Calculated properties

Crystal & Space group & Functional & Remark & Result \\
\hline
rhombohedral URbF6 & R-3 & LDA+U & doubtful & elastic constant C44 5.21 GPa; Poisson's ratio (Hill average) 0.294; longitudinal speed of sound in a polycrystal 2.607 km/s; transverse speed of sound in a polycrystal 1.408 km/s; elastic Debye temperature 187.9 K \\
tetragonal PbAu2Sb & P4/mmm & optB88-vdW & - & elastic constant C44 -1.67 GPa \\
hexagonal Al5Co & P-62m & SevenNet-0 (machine-learned potential) & - & elastic constant C44 27.86 GPa; Poisson's ratio (Hill average) 0.379; longitudinal speed of sound in a polycrystal 6.495 km/s; transverse speed of sound in a polycrystal 2.870 km/s; elastic Debye temperature 395.1 K \\
cubic ZnCuCoZr & F-43m & hybrid DFT (HSE06) & - & elastic constant C44 84.36 GPa; largest spin moment on one atom 1.905 μB; Poisson's ratio (Hill average) 0.286; longitudinal speed of sound in a polycrystal 5.154 km/s; transverse speed of sound in a polycrystal 2.819 km/s; elastic Debye temperature 379.4 K \\
tetragonal Ru2LaSi2N & I4/mmm & SevenNet-l3i5 (machine-learned potential) & - & elastic constant C44 35.69 GPa; Poisson's ratio (Hill average) 0.385; longitudinal speed of sound in a polycrystal 5.550 km/s; transverse speed of sound in a polycrystal 2.402 km/s; elastic Debye temperature 316.6 K \\
Zr4PdAu & P4/mmm & PET-OMat-S (machine-learned potential) & - & elastic constant C44 61.72 GPa; Poisson's ratio (Hill average) 0.346; longitudinal speed of sound in a polycrystal 4.323 km/s; transverse speed of sound in a polycrystal 2.100 km/s; elastic Debye temperature 255.6 K \\
MgZn2S2Se & I-4m2 & PET-OMAD-S+D3(BJ) (machine-learned potential) & - & elastic constant C44 33.36 GPa; Poisson's ratio (Hill average) 0.340; longitudinal speed of sound in a polycrystal 5.062 km/s; transverse speed of sound in a polycrystal 2.492 km/s; elastic Debye temperature 303.4 K \\
hexagonal InCuHf & P63/mmc & MACE-MPA-0 (machine-learned potential) & - & elastic constant C44 58.71 GPa; Poisson's ratio (Hill average) 0.282; longitudinal speed of sound in a polycrystal 4.138 km/s; transverse speed of sound in a polycrystal 2.280 km/s; elastic Debye temperature 287.3 K \\
rhombohedral AlCuAg2Sc4 & R-3m & PET-OMat-S (machine-learned potential) & - & elastic constant C44 29.65 GPa; Poisson's ratio (Hill average) 0.318; longitudinal speed of sound in a polycrystal 4.889 km/s; transverse speed of sound in a polycrystal 2.526 km/s; elastic Debye temperature 313.1 K \\
tetragonal PdPtCo2 & P4/mmm & SevenNet-l3i5 (machine-learned potential) & - & elastic constant C44 99.48 GPa; Poisson's ratio (Hill average) 0.317; longitudinal speed of sound in a polycrystal 4.778 km/s; transverse speed of sound in a polycrystal 2.476 km/s; elastic Debye temperature 346.4 K \\
tetragonal CuPt4Ni3 & P4/mmm & SevenNet-l3i5 (machine-learned potential) & - & elastic constant C44 104.5 GPa; Poisson's ratio (Hill average) 0.321; longitudinal speed of sound in a polycrystal 4.416 km/s; transverse speed of sound in a polycrystal 2.268 km/s; elastic Debye temperature 319.1 K \\
tetragonal silicon disulfide & - & hybrid DFT (HSE06) & - & elastic constant C44 32.87 GPa; Poisson's ratio (Hill average) 0.200; longitudinal speed of sound in a polycrystal 4.982 km/s; transverse speed of sound in a polycrystal 3.052 km/s; elastic Debye temperature 355.4 K \\
rhombohedral Cu4AgAl2 & R3m & EAM (force field) & - & elastic constant C44 25.63 GPa; Poisson's ratio (Hill average) 0.383; longitudinal speed of sound in a polycrystal 4.492 km/s; transverse speed of sound in a polycrystal 1.954 km/s; elastic Debye temperature 271.2 K \\
trigonal NbW3C2Si2 & P3m1 & PET-OMat-S (machine-learned potential) & - & elastic constant C44 154.4 GPa; Poisson's ratio (Hill average) 0.301; longitudinal speed of sound in a polycrystal 5.642 km/s; transverse speed of sound in a polycrystal 3.009 km/s; elastic Debye temperature 423.0 K \\
tetragonal Co4Fe5 & I4/mmm & MACE-MPA-0 (machine-learned potential) & - & elastic constant C44 135.8 GPa; Poisson's ratio (Hill average) 0.303; longitudinal speed of sound in a polycrystal 6.462 km/s; transverse speed of sound in a polycrystal 3.438 km/s; elastic Debye temperature 504.2 K \\
SrCd2As2O8 & R-3 & DFT (PBEsol) & - & elastic constant C44 32.39 GPa; highest zone-centre vibration of the computed cell 848.1 cm⁻¹; Poisson's ratio (Hill average) 0.382; longitudinal speed of sound in a polycrystal 4.508 km/s; transverse speed of sound in a polycrystal 1.968 km/s; elastic Debye temperature 283.6 K \\
Mg2LiInS4 & I-42m & MACE-MPA-0 (machine-learned potential) & - & elastic constant C44 30.15 GPa; Poisson's ratio (Hill average) 0.312; longitudinal speed of sound in a polycrystal 5.270 km/s; transverse speed of sound in a polycrystal 2.757 km/s; elastic Debye temperature 321.8 K \\
tetragonal GaBaSiF & P4/nmm & DFT (PBEsol) & - & elastic constant C44 14.51 GPa; Poisson's ratio (Hill average) 0.342; longitudinal speed of sound in a polycrystal 3.863 km/s; transverse speed of sound in a polycrystal 1.893 km/s; elastic Debye temperature 229.5 K \\
hexagonal SnZr4C2As & P-6m2 & DFT (PBEsol) & - & elastic constant C44 115.6 GPa; Poisson's ratio (Hill average) 0.237; longitudinal speed of sound in a polycrystal 6.276 km/s; transverse speed of sound in a polycrystal 3.683 km/s; elastic Debye temperature 474.5 K \\
tetragonal LiBSnO4 & I-4 & MACE-MPA-0+D3(BJ) (machine-learned potential) & - & elastic constant C44 38.82 GPa; Poisson's ratio (Hill average) 0.313; longitudinal speed of sound in a polycrystal 5.409 km/s; transverse speed of sound in a polycrystal 2.822 km/s; elastic Debye temperature 422.2 K \\
rhombohedral AlGa3BN5 & R3m & PET-MAD-S 1.6 (machine-learned potential) & - & elastic constant C44 99.46 GPa; Poisson's ratio (Hill average) 0.348; Vickers hardness (empirical estimate) 10.73 GPa; longitudinal speed of sound in a polycrystal 7.654 km/s; transverse speed of sound in a polycrystal 3.696 km/s; elastic Debye temperature 571.8 K \\